Computed values

According to PET-OMAD-S (machine-learned potential), Mo2 Sc1 Ta1 in P2/m has a unit-cell volume of 67.13 Å³ and a number of formula units Z of 1.
At the MACE-MPA-0+D3(BJ) (machine-learned potential) level, T-gadolinium tantalate shows a unit-cell volume of 309.2 Å³, a number of atoms in the cell of 24 and a volume per atom of 12.88 Å³.
At the r2SCAN level, Ca6In5Sn in Cmmm shows a unit-cell volume of 677.8 Å³ and a number of atoms in the cell of 24.
According to r2SCAN, ErAgSn in P-62m has a unit-cell volume of 206.7 Å³ and a number of formula units Z of 3.
At the PET-OMat-S (machine-learned potential) level, Al1 B1 N2 in P3m1 shows a unit-cell volume of 33.45 Å³ and a number of atoms in the cell of 4.
At the PET-MAD-S 1.6 (machine-learned potential) level, In1 N2 Sc3 Zn2 in Amm2 shows a unit-cell volume of 255.3 Å³, a number of atoms in the cell of 16 and a volume per atom of 15.96 Å³.
At the r2SCAN+rVV10 level, tetragonal sodium borohydride in P42/nmc shows a unit-cell volume (12 atoms) of 104.6 Å³.
According to rev-vdW-DF2, Hf1 S1 Se1 in P2/m has a unit-cell volume (Z = 2) of 141.7 Å³.
At the PBEsol level, Al4 Ni1 in I4/mmm shows a unit-cell volume (Z = 2) of 144.4 Å³ and a volume per atom of 14.44 Å³.
At the r2SCAN+rVV10 level, tetraarsenic trisulfide in R3m shows a unit-cell volume (hexagonal axes, Z = 3) of 543.5 Å³.
According to r2SCAN, Ge1 Hf1 Ru1 in P-62m has a unit-cell volume of 145.7 Å³, a number of formula units Z of 3 and a volume per atom of 16.19 Å³.
At the HSE06 level, GeS2 in P41212 shows a unit-cell volume (12 atoms) of 291.4 Å³.
According to PBE+U, K1 Nd1 O4 V1 in Pbcm has a unit-cell volume (Z = 4) of 397.0 Å³.
According to PET-MAD-S 1.6 (machine-learned potential), Li2 Mg1 Se4 Ti1 in I-4 has a unit-cell volume (16 atoms) of 398.1 Å³.
At the r2SCAN+U level, V3SiO6 in I41/amd shows a unit-cell volume of 840.0 Å³ and a number of formula units Z of 8.
At the PET-MAD-S 1.6 (machine-learned potential) level, F6 Ga2 K1 Rb1 in P1 shows a unit-cell volume of 181.8 Å³ and a number of formula units Z of 1.
According to PET-OMat-S (machine-learned potential), C2 Mo1 N3 Ti4 in R3m has a unit-cell volume (hexagonal axes, 30 atoms) of 297.8 Å³.
According to PBEsol, hafnium titanate in I-4m2 has a unit-cell volume of 150.8 Å³ and a number of atoms in the cell of 12.
According to LDA, Mn7 Pd1 in Fm-3m (remark: doubtful) has a unit-cell volume of 340.4 Å³ and a number of atoms in the cell of 32.
At the OFR2 level, skutterudite iridium triantimonide shows a unit-cell volume of 797.8 Å³, a number of formula units Z of 8 and a volume per atom of 24.93 Å³.
According to PBE+U, Cu2CrP2O8 in P-1 has a unit-cell volume (13 atoms) of 159.5 Å³ and a volume per atom of 12.27 Å³.
According to r2SCAN, HfMoMn in Imma has a unit-cell volume (Z = 4) of 197.9 Å³.
At the PET-MAD-S 1.6 (machine-learned potential) level, Co1 Nb15 in Cmmm shows a unit-cell volume of 564.1 Å³, a number of formula units Z of 2 and a volume per atom of 17.63 Å³.
According to PBEsol, Al2 As1 P1 in P3m1 has a unit-cell volume of 259.9 Å³ and a number of formula units Z of 3.
At the MS-PBEl level, Ba2Mg2BiSbH2 in P21/m shows a unit-cell volume of 428.8 Å³ and a number of formula units Z of 2.
According to PET-OMat-S (machine-learned potential), antifluorite lithium telluride in Fm-3m has a unit-cell volume of 276.0 Å³, a number of atoms in the cell of 12 and a volume per atom of 23.00 Å³.
At the GFN1-xTB (tight binding) level, Al1 Ga3 O6 in Cm shows a unit-cell volume (20 atoms) of 222.2 Å³ and a volume per atom of 11.11 Å³.
At the r2SCAN level, Au2 Ca1 Ge2 in I4/mmm shows a unit-cell volume (10 atoms) of 204.5 Å³.
According to PET-OMat-S (machine-learned potential), Ge3 Nb2 in I4/mmm has a unit-cell volume of 168.3 Å³ and a number of atoms in the cell of 10.
At the PBEsol level, Ag1 Cu2 Mg1 in Pmmn shows a unit-cell volume of 113.9 Å³ and a number of atoms in the cell of 8.
At the HSE06 level, Mg2 Sn1 Y3 in P-3m1 shows a unit-cell volume (6 atoms) of 159.4 Å³.
According to PBEsol, Ni1 Si2 Ta1 in Pmm2 has a unit-cell volume of 218.3 Å³ and a number of atoms in the cell of 16.